formula & symmetry & system & functional & remark & result \\
\hline
orthorhombic scandium vanadate & #63 & fluorine-on-oxygen substitution, Wyckoff position 8f (0, 0.24, 0.04), at the chemical potential limit most favorable to the defect & r²SCAN with HSE06 band edges & further charges may be stable & formation energy (charge +1, Fermi level at VBM) -2.29 eV; formation energy (charge 0, Fermi level at VBM) 1.06 eV \\
AgGaSiSe4 & I-4 & Se vacancy, in the growth that favours it most & r²SCAN+rVV10 with HSE06 band edges & - & formation energy (charge +2, Fermi level at VBM) 0.66 eV; formation energy (charge +1, Fermi level at VBM) 1.70 eV; formation energy (charge 0, Fermi level at VBM) 1.49 eV; formation energy (charge -1, Fermi level at VBM) 2.97 eV; formation energy (charge -2, Fermi level at VBM) 4.96 eV \\
marcasite-type ruthenium diantimonide & - & carbon-on-antimony substitution, in the growth environment that most promotes this defect & r²SCAN with HSE06 band edges & further charges may be stable & formation energy (charge +3, Fermi level at VBM) 3.73 eV; formation energy (charge +2, Fermi level at VBM) 3.27 eV; formation energy (charge +1, Fermi level at VBM) 2.92 eV; formation energy (charge -1, Fermi level at VBM) 4.07 eV \\
cubic ordered Ga$_{0.25}$Al$_{0.75}$P & #215 & carbon-on-phosphorus substitution, in the growth environment that most promotes this defect & r²SCAN with HSE06 band edges & - & formation energy (charge 0, Fermi level at VBM) 2.26 eV; formation energy (charge -1, Fermi level at VBM) 2.38 eV \\
triclinic TeSe$_{3}$O & #1 & fluorine-on-oxygen substitution, Wyckoff 1a (0.77, 0.61, 0.89), at the chemical potential limit that most favors the defect & r²SCAN+rVV10 with HSE06 band edges & further charges may be stable & formation energy (charge -1, Fermi level at VBM) 1.31 eV \\
orthorhombic TaAgS$_{3}$ & #63 & silver interstitial, in the growth environment that most promotes this defect & r²SCAN with HSE06 band edges & - & formation energy (charge +1, Fermi level at VBM) 0.57 eV; formation energy (charge 0, Fermi level at VBM) 0.93 eV \\
cubic indium nitride & #216 & hydrogen interstitial, in the growth environment that most promotes this defect & r²SCAN with HSE06 band edges & - & formation energy (charge +1, Fermi level at VBM) -0.11 eV; formation energy (charge 0, Fermi level at VBM) 0.35 eV \\
triclinic FeSi$_{4}$As$_{4}$ & #1 & phosphorus-on-arsenic substitution, Wyckoff 1a (0.76, 0.66, 0.57), at the chemical potential limit that most favors the defect & r²SCAN with HSE06 band edges & - & formation energy (charge 0, Fermi level at VBM) -0.10 eV \\
cubic yttrium gallium garnet & #230 & samarium-on-yttrium substitution, in the growth environment that most promotes this defect & r²SCAN with HSE06 band edges & - & formation energy (charge 0, Fermi level at VBM) 0.10 eV \\
Rb2PtCl6 & Fm-3m & O on Cl's site, in the growth that favours it most & r²SCAN+rVV10 with HSE06 band edges & - & formation energy (charge 0, Fermi level at VBM) 1.65 eV; formation energy (charge -1, Fermi level at VBM) 4.72 eV \\
Mg2SnS4 & Pnma & Sn vacancy, in the growth that favours it most & r²SCAN with HSE06 band edges & further charges may be stable & formation energy (charge +2, Fermi level at VBM) -0.66 eV; formation energy (charge +1, Fermi level at VBM) 1.19 eV; formation energy (charge 0, Fermi level at VBM) 2.64 eV; formation energy (charge -1, Fermi level at VBM) 5.18 eV; formation energy (charge -2, Fermi level at VBM) 7.18 eV; formation energy (charge -3, Fermi level at VBM) 9.64 eV \\
triclinic antimony sulfide & #2 & aluminum-on-antimony substitution, 2i site at (0.42, 0.7, 0.66), under the growth conditions most favorable for the defect & r²SCAN+rVV10 with HSE06 band edges & further charges may be stable & formation energy (charge 0, Fermi level at VBM) 1.73 eV; formation energy (charge -1, Fermi level at VBM) 3.22 eV; formation energy (charge -2, Fermi level at VBM) 5.45 eV \\
hexagonal SnCuLa$_{3}$Se$_{7}$ & #173 & hydrogen interstitial, in the growth environment that most promotes this defect & r²SCAN+rVV10 with HSE06 band edges & further charges may be stable & formation energy (charge +1, Fermi level at VBM) 0.79 eV; formation energy (charge -1, Fermi level at VBM) 2.98 eV \\
monoclinic zinc diarsenide & - & germanium-on-arsenic substitution, Wyckoff site 4e at 0.39, 0.58, 0.72, growth conditions giving the lowest defect formation energy & r²SCAN with HSE06 band edges & - & formation energy (charge 0, Fermi level at VBM) 1.11 eV; formation energy (charge -1, Fermi level at VBM) 1.14 eV \\
Cu4SiP8 & I41/a & C on P's site, site 16f at 0.15 0.48 0.1, in the growth that favours it most & r²SCAN with HSE06 band edges & - & formation energy (charge 0, Fermi level at VBM) 2.42 eV; formation energy (charge -1, Fermi level at VBM) 2.49 eV \\
palmierite (potassium lead sulfate) & - & vanadium-on-lead substitution, in the growth environment that most promotes this defect & r²SCAN with HSE06 band edges & further charges may be stable & formation energy (charge +3, Fermi level at VBM) -2.91 eV; formation energy (charge +2, Fermi level at VBM) -2.47 eV; formation energy (charge +1, Fermi level at VBM) -1.23 eV; formation energy (charge 0, Fermi level at VBM) 1.47 eV \\